DFT results

WO(PO4) (Pna2_1, #33) | r2SCAN+U with the gap of HSE06, with independent particles | film's extinction coefficient k at 365 nm: 0.04 | film's refractive index n at 365 nm: 2.07
ferropseudobrookite (ferrous dititanate) | r2SCAN+U with the gap of HSE06, with independent particles | film's extinction coefficient k at 365 nm: 0.13 | film's refractive index n at 365 nm: 2.52
TiCoBi (F-43m, #216) | r2SCAN with the gap of HSE06, with independent particles | film's extinction coefficient k at 365 nm: 2.74 | film's refractive index n at 365 nm: 3.25
Ta2W3Ge2Si8 (I4/mmm) | r2SCAN+rVV10, with independent particles | film's extinction coefficient k at 365 nm: 2.59 | film's refractive index n at 365 nm: 3.97
ordered Ta0.75Nb0.25C (Cmmm, #65) | r2SCAN, with independent particles | film's extinction coefficient k at 365 nm: 1.34 | film's refractive index n at 365 nm: 2.71
InGaAl2Bi3As (Cm, #8) | r2SCAN, with independent particles | film's extinction coefficient k at 365 nm: 2.49 | film's refractive index n at 365 nm: 3.88
K2NaTlO3 (P21/c) | r2SCAN with the gap of HSE06, with independent particles | film's extinction coefficient k at 365 nm: 0.39 | film's refractive index n at 365 nm: 2.12
Cu2GeTeS2 (Imm2) | r2SCAN with the gap of HSE06, with independent particles | film's extinction coefficient k at 365 nm: 1.06 | film's refractive index n at 365 nm: 3.11